{"compound": "tetragonal Pb₂HfTiO₆", "space_group": "No. 123", "method": "GGA-PBEsol", "volume of the unit cell [Å³]": 130.0, "number of formula units Z": 1, "volume per atom [Å³]": 13.00}
{"compound": "hexagonal CaHgZn", "space_group": "No. 194", "method": "r²SCAN", "unit cell volume [Å³]": 138.4, "number of atoms in the cell": 6}
{"compound": "CaPd3Sn2", "space_group": "C2/m", "method": "r²SCAN", "volume of the conventional unit cell [Å³]": 738.4, "number of atoms in the cell": 36}
{"compound": "CuSn", "space_group": "P6/mmm", "method": "SOGGA", "unit cell volume (6 atoms) [Å³]": 110.9}
{"compound": "monoclinic Ga₃Al₂As₅", "space_group": "No. 8", "method": "PBE+D3(BJ)", "conventional cell volume (20 atoms) [Å³]": 460.6}
{"compound": "tetragonal MoGeSi", "space_group": "No. 107", "method": "MACE-MPA-0 (machine-learned potential)", "cell volume [Å³]": 86.86, "number of formula units Z": 2}
{"compound": "D022 VNi3", "space_group": "I4/mmm", "method": "PW91", "unit cell volume [Å³]": 89.93, "number of formula units Z": 2}
{"compound": "Ca2CdHgGe2", "space_group": "P-4m2", "method": "GGA-PBEsol", "volume of the conventional unit cell (6 atoms) [Å³]": 138.5}
{"compound": "hexagonal Fe₂AsBr", "space_group": "No. 187", "method": "SevenNet-l3i5 (machine-learned potential)", "unit cell volume (Z = 1) [Å³]": 66.49}
{"compound": "CdTaNO2", "space_group": "P4mm", "method": "HISS+SOC", "volume of the conventional unit cell (Z = 1) [Å³]": 65.19}
{"compound": "monoclinic In₃GaAsSb₃", "space_group": "No. 8", "method": "GGA-PBEsol", "unit cell volume [Å³]": 504.2, "number of atoms in the cell": 16}
{"compound": "monoclinic Ti₄AsPS₄", "space_group": "No. 10", "method": "DFT-LDA", "unit cell volume (10 atoms) [Å³]": 168.1}
{"compound": "monoclinic GeSiO₄", "space_group": "No. 4", "method": "MACE-MPA-0 (machine-learned potential)", "unit cell volume [Å³]": 197.9, "number of formula units Z": 2}
{"compound": "triclinic V₉Te₈", "space_group": "No. 1", "method": "r²SCAN", "cell volume V [Å³]": 394.1, "number of formula units Z": 1}
{"compound": "trigonal Th₂CH₂", "space_group": "No. 164", "method": "r²SCAN", "unit cell volume [Å³]": 79.55, "number of formula units Z": 1}
{"compound": "Al3BP3As", "space_group": "Pmm2", "method": "GFN1-xTB (tight binding)", "unit cell volume [Å³]": 151.1, "number of atoms in the cell": 8, "volume per atom [Å³]": 18.88}
{"compound": "cubic NbP", "space_group": "No. 225", "method": "PET-OMAD-S (machine-learned potential)", "unit-cell volume [Å³]": 127.4, "number of atoms in the cell": 8, "volume per atom [Å³]": 15.92}
{"compound": "MgHgZn2Se4", "space_group": "R3m", "method": "DFT-LDA", "unit cell volume (hexagonal axes) [Å³]": 583.6, "number of atoms in the cell": 24}
{"compound": "monoclinic EuTaSe₄", "space_group": "No. 15", "method": "GGA-PBEsol", "conventional cell volume (Z = 4) [Å³]": 592.5}
{"compound": "Sr2TiRuO6", "space_group": "P4/mmm", "method": "SevenNet-0 (machine-learned potential)", "unit cell volume (Z = 1) [Å³]": 123.9}
{"compound": "tetragonal CsRbSr₂Sb₂", "space_group": "No. 99", "method": "r²SCAN", "volume of the conventional unit cell (6 atoms) [Å³]": 283.9, "volume per atom [Å³]": 47.32}
{"compound": "Cs2CdNiF6", "space_group": "Fm-3m", "method": "GGA-PBEsol", "remark": "not the ground state", "volume of the conventional unit cell [Å³]": 633.6, "number of atoms in the cell": 40}
{"compound": "hexagonal CaCo₃Ga₂", "space_group": "No. 191", "method": "r²SCAN", "volume of the conventional unit cell [Å³]": 90.84, "number of atoms in the cell": 6}
{"compound": "trigonal MgZnSe₂", "space_group": "No. 156", "method": "PET-OMAD-S (machine-learned potential)", "unit cell volume [Å³]": 96.95, "number of formula units Z": 1}